| formula | symmetry | measured | method | remark | result |
|---|---|---|---|---|---|
| Sr6YAlB6O18 | #148 | - | DFT-r2SCAN | - | high-frequency edge of the phonon DOS 1375 1/cm; highest LO phonon frequency at Γ 1355 1/cm; average phonon frequency ⟨ω⟩ 483 1/cm; Debye temperature from the first moment of the phonon density of states 926 K; widest gap in the phonon density of states 261 1/cm; zero-point energy 89.8 meV atom⁻¹ |
| V4SrNa2O12 | #125 | - | DFT-r2SCAN | - | high-frequency edge of the phonon DOS 1019 1/cm; highest LO phonon frequency at Γ 1014 1/cm; average phonon frequency ⟨ω⟩ 381 1/cm; Debye temperature from the first moment of the phonon density of states 730 K; widest gap in the phonon density of states 134 1/cm; zero-point energy 70.8 meV atom⁻¹ |
| Nb3Co2Si | Fd-3m | - | DFT-r2SCAN | - | high-frequency edge of the phonon DOS 401 1/cm; average phonon frequency ⟨ω⟩ 207 1/cm; Debye temperature from the first moment of the phonon density of states 396 K; widest gap in the phonon density of states 19 1/cm; zero-point energy 38.4 meV atom⁻¹; mass-specific isochoric heat capacity at 298 K 0.321 J/g·K |
| Ca2CrO4Cl | Pbcm | - | r2SCAN+U | - | high-frequency edge of the phonon DOS 931 1/cm; highest LO phonon frequency at Γ 918 1/cm; average phonon frequency ⟨ω⟩ 331 1/cm; Debye temperature from the first moment of the phonon density of states 636 K; widest gap in the phonon density of states 257 1/cm; zero-point energy 61.6 meV atom⁻¹ |
| Bi2CaTe4 | #166 | - | r2SCAN+rVV10 | - | high-frequency edge of the phonon DOS 221 1/cm; highest LO phonon frequency at Γ 221 1/cm; average phonon frequency ⟨ω⟩ 95 1/cm; Debye temperature from the first moment of the phonon density of states 183 K; widest gap in the phonon density of states 11 1/cm; zero-point energy 17.7 meV atom⁻¹ |
| CoSbS3 | #62 | - | DFT-r2SCAN | - | high-frequency edge of the phonon DOS 379 1/cm; average phonon frequency ⟨ω⟩ 228 1/cm; Debye temperature from the first moment of the phonon density of states 438 K; widest gap in the phonon density of states 0 1/cm; zero-point energy 42.4 meV atom⁻¹; mass-specific isochoric heat capacity at 298 K 0.402 J/g·K |
| ZnBaGe | #194 | - | DFT-r2SCAN | - | high-frequency edge of the phonon DOS 196 1/cm; average phonon frequency ⟨ω⟩ 112 1/cm; Debye temperature from the first moment of the phonon density of states 215 K; widest gap in the phonon density of states 7 1/cm; zero-point energy 20.9 meV atom⁻¹; mass-specific isochoric heat capacity at 298 K 0.264 J/g·K |
| CoRb2Se2 | #72 | - | r2SCAN+rVV10 | - | high-frequency edge of the phonon DOS 240 1/cm; highest LO phonon frequency at Γ 240 1/cm; average phonon frequency ⟨ω⟩ 111 1/cm; Debye temperature from the first moment of the phonon density of states 213 K; widest gap in the phonon density of states 38 1/cm; zero-point energy 20.6 meV atom⁻¹ |
| Ga4Ca3O9 | #35 | - | DFT-r2SCAN | - | high-frequency edge of the phonon DOS 791 1/cm; highest LO phonon frequency at Γ 791 1/cm; average phonon frequency ⟨ω⟩ 351 1/cm; Debye temperature from the first moment of the phonon density of states 674 K; widest gap in the phonon density of states 26 1/cm; zero-point energy 65.3 meV atom⁻¹ |
| L-Mg2NF | - | - | DFT-r2SCAN | - | high-frequency edge of the phonon DOS 699 1/cm; highest LO phonon frequency at Γ 699 1/cm; average phonon frequency ⟨ω⟩ 354 1/cm; Debye temperature from the first moment of the phonon density of states 679 K; widest gap in the phonon density of states 0 1/cm; zero-point energy 65.8 meV atom⁻¹ |
| Ag2InAlSe4 | I-4 | - | r2SCAN+rVV10 | - | high-frequency edge of the phonon DOS 369 1/cm; highest LO phonon frequency at Γ 369 1/cm; average phonon frequency ⟨ω⟩ 147 1/cm; Debye temperature from the first moment of the phonon density of states 283 K; widest gap in the phonon density of states 109 1/cm; zero-point energy 27.4 meV atom⁻¹ |
| Pd2GeO6 | C2/m | - | r2SCAN+rVV10 | - | high-frequency edge of the phonon DOS 664 1/cm; highest LO phonon frequency at Γ 664 1/cm; average phonon frequency ⟨ω⟩ 429 1/cm; Debye temperature from the first moment of the phonon density of states 823 K; widest gap in the phonon density of states 24 1/cm; zero-point energy 79.8 meV atom⁻¹ |
| CdInSbS | R3m | - | r2SCAN+rVV10 | may be too low, without LO-TO splitting | high-frequency edge of the phonon DOS 303 1/cm |
| Li5CrBr8 | Cmmm | - | r2SCAN+U | - | high-frequency edge of the phonon DOS 338 1/cm; average phonon frequency ⟨ω⟩ 153 1/cm; Debye temperature from the first moment of the phonon density of states 293 K; widest gap in the phonon density of states 23 1/cm; zero-point energy 28.4 meV atom⁻¹; mass-specific isochoric heat capacity at 298 K 0.455 J/g·K |
| AlFe6Ge | #123 | - | DFT-r2SCAN | - | high-frequency edge of the phonon DOS 373 1/cm; average phonon frequency ⟨ω⟩ 219 1/cm; Debye temperature from the first moment of the phonon density of states 420 K; widest gap in the phonon density of states 37 1/cm; zero-point energy 40.8 meV atom⁻¹; mass-specific isochoric heat capacity at 298 K 0.415 J/g·K |
| SrLaGa3O7 | Cmm2 | - | DFT-r2SCAN | - | high-frequency edge of the phonon DOS 822 1/cm; highest LO phonon frequency at Γ 822 1/cm; average phonon frequency ⟨ω⟩ 336 1/cm; Debye temperature from the first moment of the phonon density of states 645 K; widest gap in the phonon density of states 34 1/cm; zero-point energy 62.6 meV atom⁻¹ |
| KBH4 | P42/nmc | - | DFT-r2SCAN | - | high-frequency edge of the phonon DOS 2410 1/cm; highest LO phonon frequency at Γ 2410 1/cm; average phonon frequency ⟨ω⟩ 967 1/cm; Debye temperature from the first moment of the phonon density of states 1856 K; widest gap in the phonon density of states 1081 1/cm; zero-point energy 179.9 meV atom⁻¹ |
| PtZrGe | #216 | - | DFT-r2SCAN | - | high-frequency edge of the phonon DOS 248 1/cm; highest LO phonon frequency at Γ 225 1/cm; average phonon frequency ⟨ω⟩ 164 1/cm; Debye temperature from the first moment of the phonon density of states 314 K; widest gap in the phonon density of states 20 1/cm; zero-point energy 30.4 meV atom⁻¹ |
| 3R-molybdenum(IV) selenide | - | - | r2SCAN+rVV10 | - | high-frequency edge of the phonon DOS 355 1/cm; highest LO phonon frequency at Γ 354 1/cm; average phonon frequency ⟨ω⟩ 204 1/cm; Debye temperature from the first moment of the phonon density of states 392 K; widest gap in the phonon density of states 29 1/cm; zero-point energy 38.0 meV atom⁻¹ |
| Sc3Hf5N8 | R-3m | - | DFT-r2SCAN | - | high-frequency edge of the phonon DOS 566 1/cm; average phonon frequency ⟨ω⟩ 346 1/cm; Debye temperature from the first moment of the phonon density of states 664 K; widest gap in the phonon density of states 140 1/cm; zero-point energy 64.3 meV atom⁻¹; mass-specific isochoric heat capacity at 298 K 0.272 J/g·K |
| C15 Fe2Y | - | Debye temperature = 350 K (crystalline, Debye fit to recoilless fraction and centre shift, Mössbauer spectroscopy) | DFT-r2SCAN | - | high-frequency edge of the phonon DOS 207 1/cm; average phonon frequency ⟨ω⟩ 157 1/cm; Debye temperature from the first moment of the phonon density of states 300 K; widest gap in the phonon density of states 0 1/cm; zero-point energy 29.1 meV atom⁻¹; mass-specific isochoric heat capacity at 298 K 0.355 J/g·K |
| MnBiSbO6 | #163 | - | r2SCAN+U | - | high-frequency edge of the phonon DOS 696 1/cm; average phonon frequency ⟨ω⟩ 371 1/cm; Debye temperature from the first moment of the phonon density of states 711 K; widest gap in the phonon density of states 59 1/cm; zero-point energy 68.9 meV atom⁻¹; mass-specific isochoric heat capacity at 298 K 0.348 J/g·K |
| Al2MgTe3Se | #1 | - | r2SCAN+rVV10 | - | high-frequency edge of the phonon DOS 371 1/cm; highest LO phonon frequency at Γ 363 1/cm; average phonon frequency ⟨ω⟩ 178 1/cm; Debye temperature from the first moment of the phonon density of states 342 K; widest gap in the phonon density of states 73 1/cm; zero-point energy 33.1 meV atom⁻¹ |
| ScAgTe2 | #164 | - | r2SCAN+rVV10 | - | high-frequency edge of the phonon DOS 252 1/cm; highest LO phonon frequency at Γ 251 1/cm; average phonon frequency ⟨ω⟩ 110 1/cm; Debye temperature from the first moment of the phonon density of states 210 K; widest gap in the phonon density of states 15 1/cm; zero-point energy 20.4 meV atom⁻¹ |
| InMgCuTe3 | #8 | - | r2SCAN+rVV10 | - | high-frequency edge of the phonon DOS 279 1/cm; highest LO phonon frequency at Γ 279 1/cm; average phonon frequency ⟨ω⟩ 131 1/cm; Debye temperature from the first moment of the phonon density of states 251 K; widest gap in the phonon density of states 54 1/cm; zero-point energy 24.3 meV atom⁻¹ |
| PdNiCsF5 | #74 | - | r2SCAN+U | - | high-frequency edge of the phonon DOS 593 1/cm; highest LO phonon frequency at Γ 575 1/cm; average phonon frequency ⟨ω⟩ 244 1/cm; Debye temperature from the first moment of the phonon density of states 469 K; widest gap in the phonon density of states 29 1/cm; zero-point energy 45.5 meV atom⁻¹ |
| Mg3ZnO4 | P4/mmm | - | DFT-r2SCAN | - | high-frequency edge of the phonon DOS 694 1/cm; highest LO phonon frequency at Γ 694 1/cm; average phonon frequency ⟨ω⟩ 367 1/cm; Debye temperature from the first moment of the phonon density of states 704 K; widest gap in the phonon density of states 0 1/cm; zero-point energy 68.2 meV atom⁻¹ |
| SnSr4O6 | #167 | - | DFT-r2SCAN | - | high-frequency edge of the phonon DOS 572 1/cm; average phonon frequency ⟨ω⟩ 266 1/cm; Debye temperature from the first moment of the phonon density of states 511 K; widest gap in the phonon density of states 8 1/cm; zero-point energy 49.6 meV atom⁻¹; mass-specific isochoric heat capacity at 298 K 0.413 J/g·K |
| C6H12MnN8O2 | #15 | - | r2SCAN+rVV10 | - | high-frequency edge of the phonon DOS 3380 1/cm; highest LO phonon frequency at Γ 3380 1/cm; average phonon frequency ⟨ω⟩ 1061 1/cm; Debye temperature from the first moment of the phonon density of states 2036 K; widest gap in the phonon density of states 832 1/cm; zero-point energy 197.4 meV atom⁻¹ |
| β-Li3TaO4 | C2/c | - | DFT-r2SCAN | - | high-frequency edge of the phonon DOS 831 1/cm; highest LO phonon frequency at Γ 831 1/cm; average phonon frequency ⟨ω⟩ 378 1/cm; Debye temperature from the first moment of the phonon density of states 726 K; widest gap in the phonon density of states 16 1/cm; zero-point energy 70.4 meV atom⁻¹ |